Q: What does HSE06+D3 give for F3 Na4 Nb1 S2 (R3m)?
A: The volume of the unit cell (hexagonal axes, 30 atoms) is 417.6 Å³.

Q: What does vdW-DF2 give for At2 F1 La1 (R3m)?
A: The volume of the unit cell (hexagonal axes, Z = 3) is 436.5 Å³ and the volume per atom is 36.38 Å³.

Q: What does PBEsol give for wurtzite GaN (P63mc)?
A: The volume of the unit cell is 45.49 Å³, the number of formula units Z is 2 and the volume per atom is 11.37 Å³.

Q: What does r2SCAN give for Au1 Hf1 Zr1 (I4mm)?
A: The volume of the unit cell is 124.4 Å³ and the number of formula units Z is 2.

Task: estimate the LDA result for CuAgIn2S4 (I-4).
Answer: volume of the unit cell (Z = 2) 344.2 Å³

Task: estimate the PET-OMat-S (machine-learned potential) result for As3 In5 Sn1 Te1 (P1).
Answer: volume of the unit cell (10 atoms) 327.5 Å³

Q: What does r2SCAN give for Br5 Fr2 Na3 (C2/m)?
A: The volume of the unit cell (Z = 2) is 725.0 Å³.

Task: estimate the GFN1-xTB (tight binding) result for Hg1 Pb3 Se3 Te1 (R3m).
Answer: volume of the unit cell (hexagonal axes) 704.2 Å³ and number of atoms in the cell 24

Task: estimate the LDA result for Al3 Cu1 Fe1 Ni3 (P4mm).
Answer: volume of the unit cell (8 atoms) 88.55 Å³

Task: estimate the LDA result for Cs2 F6 Si1 (Fm-3m).
Answer: volume of the unit cell (36 atoms) 630.5 Å³

Task: estimate the r2SCAN+rVV10 result for Tl2HgSnSe4 (I-42m).
Answer: volume of the unit cell (Z = 2) 446.7 Å³

Task: estimate the r2SCAN+rVV10 result for Dy6 H8 S5 (R-3m).
Answer: volume of the unit cell (hexagonal axes, 57 atoms) 779.8 Å³

Q: What does PBEsol give for SnGe3Se4 (Pmmm)?
A: The volume of the unit cell is 181.4 Å³ and the number of atoms in the cell is 8.

Q: What does r2SCAN give for Cd1 Ge1 Li2 Se3 Te1 (Cm)?
A: The volume of the unit cell (16 atoms) is 416.8 Å³ and the volume per atom is 26.05 Å³.

Q: What does r2SCAN give for hexagonal NbB2?
A: The volume of the unit cell (Z = 1) is 27.69 Å³.

Q: What does r2SCAN give for Al9 Rh1 Sr1 (P63/mmc)?
A: The volume of the unit cell is 406.8 Å³ and the number of atoms in the cell is 22.

Task: estimate the PET-OMat-S (machine-learned potential) result for Ge2 Ni1 Si2 V1 (F222).
Answer: volume of the unit cell (Z = 4) 330.5 Å³

Q: What does OFR2 give for Li1 Lu1 Ni1 Sn1 (F-43m)?
A: The volume of the unit cell (Z = 4) is 260.4 Å³ and the volume per atom is 16.27 Å³.

Task: estimate the MACE-MPA-0 (machine-learned potential) result for zircon-type ScVO4.
Answer: volume of the unit cell 294.1 Å³ and number of atoms in the cell 24

Task: estimate the MACE-MPA-0+D3(BJ) (machine-learned potential) result for ordered PbZr0.5Hf0.5O3 (Pmm2).
Answer: volume of the unit cell 146.2 Å³, number of atoms in the cell 10 and volume per atom 14.62 Å³

Task: estimate the PBEsol result for Co4 Ge4 Nb3 (Immm).
Answer: volume of the unit cell 298.5 Å³ and number of atoms in the cell 22

Task: estimate the LDA result for ordered In0.5Ga0.5P0.25Sb0.75 (P3m1).
Answer: volume of the unit cell 231.4 Å³ and number of atoms in the cell 8

Task: estimate the MACE-MPA-0 (machine-learned potential) result for Ag5 Au3 (Pmm2).
Answer: volume of the unit cell 143.8 Å³ and number of formula units Z 1

Task: estimate the r2SCAN result for La3 O4 (P63/mmc).
Answer: volume of the unit cell (28 atoms) 519.4 Å³

Q: What does r2SCAN give for Ca2 In8 Zn1 (P4/mmm)?
A: The volume of the unit cell is 277.2 Å³, the number of atoms in the cell is 11 and the volume per atom is 25.20 Å³.

Task: estimate the SevenNet-l3i5 (machine-learned potential) result for LaNaSeTe (R-3m).
Answer: volume of the unit cell (hexagonal axes, 24 atoms) 782.0 Å³ and volume per atom 32.58 Å³

Q: What does PBEsol give for Ge2 Sb1 V1 (R3m)?
A: The volume of the unit cell (hexagonal axes, 12 atoms) is 229.6 Å³ and the volume per atom is 19.14 Å³.

Task: estimate the r2SCAN+rVV10 result for Mo2 Se2 Te6 W1 Zr1 (Pm).
Answer: volume of the unit cell (Z = 1) 308.7 Å³

Q: What does r2SCANh give for Cd15 Mg8 Pb1 S24 (P1)?
A: The volume of the unit cell (48 atoms) is 1185 Å³.

Task: estimate the rSCAN result for rocksalt RbI (Fm-3m).
Answer: volume of the unit cell (Z = 4) 405.4 Å³ and volume per atom 50.67 Å³

Task: estimate the r2SCAN result for Ca1 Hf1 N2 (P43212).
Answer: volume of the unit cell 213.8 Å³, number of atoms in the cell 16 and volume per atom 13.36 Å³

Task: estimate the LDA result for Cl1 F1 Ti1 (P63/mmc).
Answer: volume of the unit cell (Z = 2) 109.5 Å³ and volume per atom 18.25 Å³